Computed values

Task: estimate the HSE06 result for a Li_Nb center in rhombohedral potassium niobate (space group R3m, no. 160) (1/7 substitution).
Answer: computed widest gap near the Fermi level 3.828 eV and computed gap between filled and empty levels 0.000 eV